{"compound": "amorphous Zr2Al2O7", "system": "S on O's site, mean over sites", "method": "HSE06", "remark": "this method failed its lab check; a learned potential made the glass", "Anderson effective correlation energy U for the +1 charge state [eV]": -1.22}
{"compound": "GaSb", "method": "r2SCAN+rVV10", "ΔEf [eV/atom]": -0.2, "experimental value": "formation enthalpy = -44 kJ/mol (zincblende, 298 K)"}
{"compound": "CuAgRuCo", "space_group": "Pmm2", "method": "HSE12s", "remark": "doubtful: it relaxed to a cell whose proportions differ from the given one's by over 8%", "calculated energy gap [eV]": 0.0}
{"compound": "YLiS2", "space_group": "R-3m", "method": "r2SCAN+rVV10", "fraction of the positive contribution to thermal expansion canceled by modes with negative Grüneisen parameters at 300 K (r2SCAN) [%]": 0.00}
{"compound": "AlInMnF6", "space_group": "P312", "method": "r2SCAN+U and HSE06", "high-frequency dielectric constant": 2.33, "ionic contribution to the dielectric constant": 10.5, "index of refraction": 1.53, "birefringence": 0.005, "normal-incidence reflectance below the band gap": 0.043, "αe [Å³ per formula unit]": 10.6}
{"compound": "AlNi4Sc", "space_group": "Cmmm", "method": "PBEsol", "lowest zone-centre optic mode frequency (negative when imaginary) [cm-1]": 87.86}
{"compound": "BiEuSr2Na3P2", "space_group": "Amm2", "method": "r2SCAN+rVV10", "ΔE_hull [meV/atom]": 58, "atomization energy per atom [eV/atom]": 3.08, "volumetric mass density [g/cc]": 4.57, "spin-orbit-corrected formation energy per atom [eV/atom]": -0.923}
{"compound": "RhSiSe3Cl", "space_group": "Cm", "method": "r2SCAN+rVV10", "mean atomic volume [Å3/atom]": 24}
{"compound": "InWZr2", "space_group": "P4/mmm", "method": "r2SCAN", "density of states at the Fermi level with spin-orbit coupling [per eV per atom]": 0.55}
{"compound": "Ag2MgSiTe4", "space_group": "I-42m", "method": "PBEsol", "bulk modulus B [GPa]": 47}
{"compound": "amorphous Te39Ge36S25", "method": "r2SCAN+rVV10", "remark": "a learned potential made the glass", "ε∞": 11.1, "static permittivity εs": 21.3}
{"compound": "Pt6FeTi", "space_group": "P4/mmm", "method": "r2SCAN", "total magnetic moment per atom [Bohr magnetons per atom]": 0.0}